Computed values

ZnMg$_4$Se$_5$ (P2$_1$) by HSE06 => cell volume (20 atoms) 514.6 Å³
ZnCdO$_2$ (P3m1) by PBE => unit cell volume (4 atoms) 57.86 Å³, volume per atom 14.46 Å³
SnWSe2Te2 (P3m1) by r2SCAN+rVV10 => volume of the unit cell (6 atoms) 154.7 Å³
t-zirconium(IV) oxide by PET-MAD-S 1.6 (machine-learned potential) => unit cell volume 67.85 Å³, number of atoms in the cell 6, volume per atom 11.31 Å³
C$_2$H$_5$N$_3$OS (P2$_1$/c) by r2SCAN+rVV10 => unit cell volume (48 atoms) 485.8 Å³, volume per atom 10.12 Å³
Bi$_2$Y$_5$O$_6$F$_9$ (Cm) by r²SCAN => cell volume 1198 Å³, number of atoms in the cell 88
ZrHfC$_2$ (P4/mmm) by MACE-MPA-0 (machine-learned potential) => volume of the conventional unit cell 51.58 Å³, number of formula units Z 1
Cd$_4$Te$_3$S (P-43m) by PET-OMat-S (machine-learned potential) => cell volume V 268.8 Å³, number of formula units Z 1
Hf$_2$N$_2$Te (P-3m1) by r²SCAN => cell volume V 81.75 Å³, number of atoms in the cell 5
MnHgCl$_4$ (R-3m) by r2SCAN+U+rVV10 => conventional cell volume (hexagonal axes) 434.9 Å³, number of atoms in the cell 18, volume per atom 24.16 Å³
Pt$_9$Sr$_2$Ba (R-3m) by r²SCAN => cell volume V (hexagonal axes) 705.6 Å³, number of formula units Z 3
Bi$_4$Au$_3$Pd (Pmm2) by r²SCAN => cell volume (8 atoms) 189.2 Å³
Al$_4$CuCo$_3$ (P2/m) by MACE-MPA-0 (machine-learned potential) => unit cell volume 97.42 Å³, number of formula units Z 1
PrPa2Ni3 (Cmcm) by r²SCAN => conventional cell volume 473.0 Å³, number of formula units Z 4
SnHf$_2$ (Fmmm) by r²SCAN => conventional cell volume 260.0 Å³, number of formula units Z 4
Nb2O5 (Pmm2) by PBEsol => volume of the unit cell 171.2 Å³, number of atoms in the cell 14, volume per atom 12.23 Å³
UK$_2$AsS$_5$ (Cmc2$_1$) by r2SCAN+rVV10 => cell volume 982.1 Å³, number of atoms in the cell 36
pyrite-type CdSe$_2$ by r2SCAN+rVV10 => cell volume V 292.7 Å³, number of atoms in the cell 12
HgZn2SeTe2 (P3m1) by r²SCAN => unit cell volume (6 atoms) 171.7 Å³, volume per atom 28.62 Å³
BiHgO2I (P21/m) by r2SCAN+D4 => volume of the unit cell 235.4 Å³, number of atoms in the cell 10, volume per atom 23.54 Å³
Ti3Ru3GeSi2 (P-62m) by r²SCAN => cell volume V (Z = 1) 130.7 Å³, volume per atom 14.53 Å³
SnPbSrI$_6$ (R3m) by rev-vdW-DF2 => unit-cell volume (hexagonal axes, Z = 3) 1149 Å³
indium mononitride (P-6m2) by PET-MAD-S 1.6 (machine-learned potential) => unit cell volume 26.16 Å³, number of formula units Z 1
Sr2WTeO8 (I-4) by r²SCAN => unit cell volume (24 atoms) 355.1 Å³
In2PAs (R3m) by PET-OMat-S+D3(BJ) (machine-learned potential) => cell volume V (hexagonal axes) 649.0 Å³, number of formula units Z 6
Re$_3$WN (P6$_3$mc) by r²SCAN => unit cell volume (Z = 2) 129.5 Å³
Si2STe3 (Cm) by HSE06+D3 => unit cell volume 421.3 Å³, number of formula units Z 2
CoRu$_3$WSi$_5$ (P4mm) by HSE12s => unit cell volume 120.5 Å³, number of atoms in the cell 10, volume per atom 12.05 Å³
platinum digermanide (P-1) by r²SCAN => unit cell volume (6 atoms) 107.5 Å³
chromium(III) nitride (P6$_3$/mmc) by PBE => volume of the unit cell 64.48 Å³, number of atoms in the cell 8
Co$_9$TiTa$_2$ (P-3m1) by SevenNet-l3i5 (machine-learned potential) => unit cell volume (Z = 1) 143.9 Å³
FeB-type hafnium monosilicide by MACE-MPA-0 (machine-learned potential) => unit cell volume 136.2 Å³, number of atoms in the cell 8